Computed values

## BeCd4S5 (space group No. 119)
DFT (r2SCAN) results
volume of the conventional unit cell: 458.4 Å³
number of formula units Z: 2

## HfMgZn6 (space group No. 123)
PET-OMat-S (machine-learned potential) results
volume of the conventional unit cell (8 atoms): 131.6 Å³

## Te4TiZr (space group No. 10)
rVV10 results
unit cell volume: 178.0 Å³
number of formula units Z: 1
volume per atom: 29.66 Å³

## N2NbTa (space group No. 59)
DFT (PBEsol) results
volume of the conventional unit cell: 83.59 Å³
number of formula units Z: 2